Ca1 Cu1 Sb2 in No. 129 was studied in r2SCAN, where its E_form equals -0.55 eV per atom.
Within r2SCAN, Au2Zn in P63/mmc is found to have an E_form of -0.16 eV per atom.
Within r2SCAN, Mo3 O14 V2 in No. 11 is found to have an E_form of -2.20 eV per atom.
Within r2SCAN, Ag1 Au1 Sr1 in No. 62 is found to have an E_form of -0.58 eV per atom.
Within optB86b-vdW, O8 Pb2 Ti3 in No. 12 (remark: doubtful: it includes the strain energy of another functional's geometry) is found to have an E_form of -2.68 eV per atom.
Fe2 Ir5 Ni3 in No. 12 was studied in r2SCAN, where its E_form equals -0.07 eV per atom.
In the lab, RbHSO4 (P21/c) shows a formation enthalpy of -1145.2 kJ/mol (298 K). RbHSO4 in P21/c was studied in r2SCAN, where its E_form equals -1.66 eV per atom.
Within rVV10, In2 S5 Zn2 in No. 160 is found to have an E_form of -0.72 eV per atom.
B2 Rh5 Sc2 Zn1 in No. 127 was studied in r2SCAN, where its E_form equals -0.89 eV per atom.
Within r2SCAN, Cu5 Pt3 in No. 166 is found to have an E_form of -0.15 eV per atom.
Within r2SCAN+rVV10, Co2 Rh7 in No. 162 (remark: not the ground state) is found to have an E_form of 0.04 eV per atom.
Ca1 O6 Pd2 Se1 in No. 62 was studied in r2SCAN, where its E_form equals -1.10 eV per atom.
Within r2SCAN+rVV10, Sm1 Te2 Tl1 in No. 166 is found to have an E_form of -1.25 eV per atom.
Within r2SCAN+rVV10, Y3ScSb2 in Ibam is found to have an E_form of -1.00 eV per atom.
Within PET-OMat-S (machine-learned potential), Ge3 Mo4 Ti1 in No. 139 is found to have an E_form of 0.01 eV per atom.
Al1 F9 V2 in No. 164 was studied in r2SCAN+U, where its E_form equals -3.40 eV per atom.
Ca4GaSn in C2/c was studied in r2SCAN, where its E_form equals -0.53 eV per atom.
C1 S1 Sc2 in No. 194 was studied in r2SCAN, where its E_form equals -1.54 eV per atom.
Within PET-MAD-S 1.6 (machine-learned potential), Rh3 V2 in No. 71 is found to have an E_form of -0.38 eV per atom.
As measured, Sb (amorphous, IV explosive) has a formation enthalpy of 2.54 kcal/mol (298 K). Within r2SCAN+rVV10, Sb (elemental antimony) in No. 141 is found to have an E_form of 0.16 eV per atom.
Ag1 Al1 Cu2 in No. 6 was studied in PET-OMAD-S (machine-learned potential), where its E_form equals -0.03 eV per atom.
Within r2SCAN, Co1 Ti3 Zn1 in No. 11 is found to have an E_form of -0.14 eV per atom.
Within r2SCAN, Ta2Mo2S7Se in P3m1 (remark: doubtful: it includes the strain energy of another functional's geometry) is found to have an E_form of -0.90 eV per atom.
Hf2GaN in P63/mmc was studied in PBEsol, where its E_form equals -1.23 eV per atom.
Within r2SCAN, Ag2 Ca1 Ga1 in No. 62 is found to have an E_form of -0.33 eV per atom.
MgVI4 in R-3m was studied in rVV10, where its E_form equals -1.10 eV per atom.
Within OFR2, Al1 Hf1 Pt6 in No. 38 (remark: doubtful: it includes the strain energy of another functional's geometry) is found to have an E_form of -0.91 eV per atom.
Within revPBE, Cl7 Nb3 Se5 in No. 11 (remark: it relaxed far from the starting structure) is found to have an E_form of -0.99 eV per atom.
Cd1 Fe1 O4 Sn1 in No. 74 was studied in r2SCAN+U, where its E_form equals -1.66 eV per atom.
Li1 Ni1 Se3 U1 in No. 11 was studied in r2SCAN, where its E_form equals -1.17 eV per atom.
Cu2SnO5 in P63/mmc was studied in r2SCAN+rVV10, where its E_form equals -0.86 eV per atom.
Within r2SCAN, YNiP in P-6m2 is found to have an E_form of -1.33 eV per atom.